{"formula": "KN₃", "sg": "No. 166", "xc": "r2SCAN", "unit cell volume (hexagonal axes, 12 atoms) [Å³]": 243.1, "volume per atom [Å³]": 20.25}
{"formula": "Ga₂ScB₃N₆", "sg": "No. 189", "xc": "PET-OMat-S+D3(BJ) (machine-learned potential)", "remark": "doubtful: it relaxed to a cell whose proportions differ from the given one's by over 8%", "volume of the unit cell [Å³]": 156.0, "number of formula units Z": 1}
{"formula": "V6NiSi", "sg": "Pm-3", "xc": "r2SCAN", "unit-cell volume [Å³]": 101.8, "number of atoms in the cell": 8}
{"formula": "TbPo", "sg": "No. 225", "xc": "r2SCAN", "unit cell volume (Z = 4) [Å³]": 263.3}
{"formula": "Ca3Ni2V3O12", "sg": "I-42d", "xc": "r2SCAN+U", "unit cell volume (160 atoms) [Å³]": 1899, "volume per atom [Å³]": 11.87}
{"formula": "Y₃RuSb₄", "sg": "No. 194", "xc": "r2SCAN+rVV10", "unit cell volume [Å³]": 852.5, "number of formula units Z": 4}
{"formula": "C₇H₃F₂Sb", "sg": "No. 11", "xc": "rVV10", "cell volume [Å³]": 339.7, "number of formula units Z": 2, "volume per atom [Å³]": 13.07}
{"formula": "SnSrFeBiO6", "sg": "F-43m", "xc": "PBEsol", "remark": "not the ground state", "volume of the conventional unit cell [Å³]": 532.4, "number of atoms in the cell": 40, "volume per atom [Å³]": 13.31}
{"formula": "CaPd₃B", "sg": "No. 221", "xc": "r2SCAN", "conventional cell volume [Å³]": 77.95, "number of atoms in the cell": 5, "volume per atom [Å³]": 15.59}
{"formula": "CrSi2-type NbGe₂", "xc": "r2SCAN", "cell volume V [Å³]": 145.6, "number of atoms in the cell": 9}
{"formula": "Rb₁₃Fe₁₇O₃₂", "sg": "No. 5", "xc": "r2SCAN+U", "conventional cell volume [Å³]": 2104, "number of formula units Z": 2}
{"formula": "Ti3C2H", "sg": "R3m", "xc": "r2SCAN", "unit cell volume (hexagonal axes, Z = 3) [Å³]": 184.3}